Task: estimate the DFT-r2SCAN result for MgInF5 in C2/c.
Answer: calculated bandgap 5.6 eV

Task: estimate the DFT-r2SCAN result for MgPd2Sn2 in Pmmn.
Answer: bare conduction-electron plasma energy Ep 5.47 eV, minimum Drude plasma frequency over polarization directions 3.95 eV, lowest plasmon excitation energy 13.52 eV, plasmonic FOM (−Re ε/Im ε) at 633 nm 0.46, solar-weighted absorptance of an optically thick sample 35 % and VLT (10 nm film) 28 %

Task: estimate the r²SCAN+U result for CaMoF5 in P21/c.
Answer: Curie temperature 3.6 K, magnetic transition temperature (MFA) 8.6 K, Weiss constant θ 8.6 K, magnon band width 2.8 meV, spin wave stiffness parameter Dsw 2.5 meV Å² and exchange stiffness A 0.03 pJ/m

Task: estimate the DFT-r2SCAN result for CuSb2 in Pnnm.
Answer: plasma energy 6.18 eV, Fermi-surface rms average of vF 8.80 ×10⁵ m/s, ρ0λ product 11.8 ×10⁻¹⁶ Ω m², ωp,min 5.66 eV, ωp,max 6.72 eV and ρλ product along the best axis 9.98 ×10⁻¹⁶ Ω m²

Task: estimate the DFT-r2SCAN result for FeAlSi2 in Cmcm.
Answer: shear modulus 98.4 GPa, elastic modulus (E) 246 GPa, Poisson's ratio σ 0.25, density ρ 4.50 g/cm3, bulk modulus (K) 164 GPa and Ranganathan–Ostoja-Starzewski anisotropy index 0.39

Q: What does r²SCAN and r²SCAN+rVV10 give for InAsSe3 in Cmc21?
A: The static dielectric constant ε0 is 34.

Q: What does r²SCAN+U give for WP3O9 in Cc?
A: The shear modulus is 30.4 GPa, the elastic modulus (E) is 76.2 GPa, the Poisson's ratio σ is 0.25, the density ρ is 4.02 g/cm3, the bulk modulus (K) is 49.4 GPa and the Ranganathan–Ostoja-Starzewski anisotropy index is 1.1.

Task: estimate the DFT-r2SCAN result for Fe2Pd6Zn in Fmmm.
Answer: average volume per atom 14 Å^3/atom

Q: What does DFT-r2SCAN give for ordered LaPd2Sb1.5As0.5 in P-4m2?
A: The CIE L* is 74, the colour parameter a* is -2, the b* (CIELAB color) is 2 and the chroma C* is 2.

Task: estimate the DFT-HSE06 result for NaBO2 in R-3c.
Answer: calculated bandgap 6.0 eV

Task: estimate the r²SCAN+rVV10 result for Ba8PtN2 in C2/m.
Answer: average volume per atom 50 Å^3/atom

Task: estimate the MN15-L result for Mo2CrNiN in P4/mmm (at the lattice parameters of Mo2CrPtN) (remark: doubtful).
Answer: mean density of states in a window of roughly ±0.2 eV centred on EF 0.896 states/eV per atom, near-EF spin polarization 24.40 % and maximum site-projected spin moment 3.006 μ_B

Task: estimate the r²SCAN+rVV10 result for Rb2NaNpS4 in P2/m.
Answer: centre of gravity of the occupied S 3p states with respect to the top of the valence band -1.78 eV

Q: What does DFT-r2SCAN give for BaLaAg10 in Pmmm?
A: The occupation n_4d per Ag atom is 9.9 and the barycentre of the filled part of the Ag 4d band referenced to the Fermi energy is -4.91 eV.

Task: estimate the DFT (LDA) result for ScAl3 in R-3m.
Answer: mean density of states in a window of roughly ±0.4 eV centred on EF 0.325 states/eV per atom

Task: estimate the DFT-r2SCAN result for YScPd2Ga2 in P-3m1.
Answer: bare conduction-electron plasma energy Ep 4.79 eV, minimum Drude plasma frequency over polarization directions 4.56 eV, lowest plasmon excitation energy 6.80 eV, plasmonic FOM (−Re ε/Im ε) at 633 nm 0.29, solar-weighted absorptance of an optically thick sample 41 % and VLT (10 nm film) 40 %